DFT results

formula & symmetry & system & theory & remark & result \\
\hline
ordered Hf$_{2}$CTe$_{0.5}$Se$_{0.5}$ & P$\bar{6}$m2, #187 & - & DFT-r2SCAN & - & plasma frequency 3.29 eV; rms Fermi velocity 6.46 ×10⁵ m/s; resistivity times mean free path 30.4 ×10⁻¹⁶ Ω m²; lowest plasma frequency 2.56 eV; highest plasma frequency 3.60 eV; resistivity times mean free path along best axis 25.0 ×10⁻¹⁶ Ω m² \\
Al2 Fe3 Si3 & P$\bar{1}$, #2 & aluminum vacancy, Wyck. 2i, x/a = 0.41, y/b = 0.67, z/c = 0.05 & r2SCAN with HSE06 band edges & - & transition level above valence band (0/-1) 0.01 eV; transition level below conduction band (0/-1) 0.99 eV; transition level above valence band (-1/-2) 0.02 eV; transition level below conduction band (-1/-2) 0.98 eV; transition level above valence band (-2/-3) 0.04 eV; transition level below conduction band (-2/-3) 0.96 eV \\
Ag4 Bi1 Cu4 Sb3 & P$\bar{4}$3m, #215 & - & PBEsol+D3(BJ) & - & computed band gap 0.00 eV \\
Ce1 Li2 S3 & C2/c, #15 & - & DFT-r2SCAN & - & shear modulus 23.9 GPa; Young's modulus 61.1 GPa; Poisson ratio 0.28; density 3.42 g/cm³; hydrostatic bulk modulus 44.9 GPa; universal anisotropy index 0.20 \\
Cl1 O3 Se1 Sm1 & Pnma, #62 & oxygen-site nitrogen, on the 8d position, fractional coordinates 0.14, 0.58, 0.07 & r2SCAN with HSE06 band edges & 4f levels left out & transition level above valence band (0/-1) 2.30 eV; transition level below conduction band (0/-1) 3.74 eV \\
Ag1 Fr1 Se3 U1 & Cmcm, #63 & - & r2SCAN+rVV10 & - & density 7.25 g/cm³; formation energy with spin-orbit coupling -1.284 eV/atom \\
PdSn4S3 & Pm & - & r2SCAN+rVV10 & - & volume 22.8 Å³/atom \\
Ni2Sc2O7 & Fd-3m & Ni vacancy & r2SCAN with HSE06 band edges & - & emission width at 300 K (hole capture at charge 0) 0.31 eV \\
HP-bismuth trioxide & P31c, #159 & - & DFT-r2SCAN & - & electron Frohlich coupling 1.30; electron polaron binding 65 meV; electron polaron mass 0.42 m_e; hole Frohlich coupling 3.11; hole polaron binding 159 meV \\
behierite (tantalum orthoborate) & - & - & DFT-r2SCAN & - & elastic constant (C11) 600 GPa; elastic constant (C12) 43.1 GPa; elastic constant (C13) 195 GPa; elastic constant (C33) 670 GPa; elastic constant (C44) 171 GPa; elastic constant (C66) 93.0 GPa \\
Al1 Ni5 & Cmmm, #65 & under uniaxial strain of -4.5% in the [001] direction & DFT-r2SCAN & - & lowest optical phonon at the zone centre (negative if imaginary) 167.8 cm⁻¹ \\
MnOsSi2 & P21 & at 3 GPa & DFT-PBEsol & - & lattice constant a 4.583 Å; lattice constant b 4.616 Å; lattice constant c 4.583 Å; density 10.32 g/cm³; mean distance to the nearest neighbour 2.315 Å; shortest distance from Os to its first shell of neighbours 2.365 Å \\
As2 Cs1 Mo1 O8 & P$\bar{1}$, #2 & - & DFT-HSE06 & - & computed band gap 1.80 eV \\
cubic CsAuCl$_{3}$ & - & - & r2SCAN+rVV10 & - & field gradient Vzz (Cs) 0.00 ×10²¹ V/m²; field gradient Vzz (Au) 0.00 ×10²¹ V/m²; field gradient Vzz (Cl) 24.9 ×10²¹ V/m²; field gradient's asymmetry (Cl) 0.00; quadrupole coupling size (Cl) 49.1 MHz; highest NQR line (Cl) 24.6 MHz \\
Co1 Fe2 Ni2 Pt1 & P4mm, #99 & -0.8% (110) biaxial strain & mTASK & - & density of states within about 0.2 eV of the Fermi level 0.745 states/eV per atom; spin polarisation near the Fermi level -65.53 %; largest spin moment on one atom 3.205 μB \\
Au3 Ga5 Sr1 & Cmcm, #63 & - & DFT-r2SCAN & - & permittivity at 633 nm (ε1) -11; permittivity at 633 nm (ε2) 27 \\
Na2Cr2PuS6 & C2/m & - & DFT-r2SCAN & - & energy above hull 15 meV/atom; cohesive energy 4.14 eV/atom; density 4.23 g/cm³; formation energy with spin-orbit coupling -1.418 eV/atom \\
In3 Mo1 O7 & P2$_{1}$, #4 & - & r2SCAN+U & - & bulk modulus 160 GPa \\
Ge1 Ir2 La2 & C2/c, #15 & - & DFT-r2SCAN & - & electrons per atom (filled shells, La 5d) 2.1; band centre from the Fermi level (filled shells, La 5d) -2.83 eV; electrons per atom (filled shells, La 4f) 0.2; band centre from the Fermi level (filled shells, La 4f) -2.15 eV; electrons per atom (filled shells, Ir 5d) 8.0; band centre from the Fermi level (filled shells, Ir 5d) -2.74 eV \\
Gd2PtGe2 & C2/m & (20-1) surface & DFT-r2SCAN & - & work function 2.98 eV \\
F19 Fe10 O1 & Amm2, #38 & - & r2SCAN+U & - & formation energy -2.48 eV/atom \\
Be1 Cd2 Mg1 S4 & Pm, #6 & - & r2SCAN+D4 & - & computed smallest direct gap 2.495 eV \\
Ir1 Rh1 & C2/m, #12 & - & DFT-r2SCAN & - & elastic constant (C44) 223 GPa; elastic constant (C55) 201 GPa; elastic constant (C66) 173 GPa; elastic constant (C15) 13.2 GPa; elastic constant (C25) 32.6 GPa; elastic constant (C35) -46.5 GPa \\
Ni4 Y3 Zn7 & C2/m, #12 & - & DFT-r2SCAN & - & absorption of a small sphere in water (400 to 700 nm) 18 μm²/μm³; absorption of a small sphere in water (700 to 1350 nm) 4.5 μm²/μm³ \\